| Crystal | Space group | Method | Result |
|---|---|---|---|
| VSi4C5 | P3m1 | DFT-r2SCAN | cell volume (10 atoms) 106.0 Å³ |
| YFe4Pt2 | P4_2/mnm | DFT-r2SCAN | volume of the conventional unit cell 224.4 Å³; number of atoms in the cell 14; volume per atom 16.03 Å³ |
| In6WO12 | R-3 | DFT-r2SCAN | unit cell volume (hexagonal axes) 702.2 Å³; number of formula units Z 3 |
| LaYGeSe | R3m | DFT-PBEsol | cell volume V (hexagonal axes) 315.2 Å³; number of atoms in the cell 12; volume per atom 26.26 Å³ |
| CdCrRh4Ga2 | P4/mmm | DFT-PBEsol | unit cell volume (8 atoms) 111.8 Å³ |
| Au2P2S6 | C2/m | r2SCAN+rVV10 | unit-cell volume (Z = 2) 433.2 Å³ |
| KMoF4 | P2_1/c | DFT-r2SCAN | volume of the unit cell (Z = 8) 755.5 Å³; volume per atom 15.74 Å³ |
| KBiO3 | R-3 | DFT-r2SCAN | unit cell volume (hexagonal axes, 30 atoms) 513.0 Å³ |